Within r²SCAN, CaRh6P4 (space group P-6m2) is found to have a unit cell volume of 155.0 Å³, a number of formula units Z of 1 and a volume per atom of 14.09 Å³.
RbLiHgTe2 (space group No. 119) was studied in r²SCAN, where its unit cell volume (10 atoms) equals 325.9 Å³.
Within r²SCAN, UAu2In (space group Fm-3m) is found to have a unit cell volume (Z = 4) of 350.9 Å³.
Within r²SCAN, MgCd2ZnO4 (space group No. 156) is found to have a unit cell volume of 111.8 Å³, a number of atoms in the cell of 8 and a volume per atom of 13.97 Å³.
Within r2SCAN+SOC, LaScGa4 (space group No. 191) is found to have a unit cell volume (Z = 1) of 121.9 Å³.
Within r²SCAN, Mg2HgZnSb4 (space group Pc) is found to have a unit cell volume of 443.4 Å³ and a number of formula units Z of 2.
Zn3Al3SbAs2Se3 (space group No. 8) was studied in vdW-DF3-opt2, where its unit cell volume (Z = 2) equals 577.1 Å³ and its volume per atom equals 24.05 Å³.
Within GGA-PBE, Ga3Al3As3Bi2Sb (space group No. 8) is found to have a unit cell volume (24 atoms) of 664.6 Å³ and a volume per atom of 27.69 Å³.
TiTaO4 (space group No. 5) was studied in r2SCAN+U, where its unit cell volume equals 274.3 Å³ and its number of atoms in the cell equals 24.
Within r²SCAN, Zr2NiSb2 (space group No. 194) is found to have a unit cell volume of 207.5 Å³ and a number of formula units Z of 2.
Ni6SbTe2 (space group No. 107) was studied in r²SCAN, where its unit cell volume equals 272.8 Å³, its number of atoms in the cell equals 18 and its volume per atom equals 15.15 Å³.
Within PET-OMAD-S (machine-learned potential), Be3HgS4 (space group P-43m) is found to have a unit cell volume (8 atoms) of 132.9 Å³.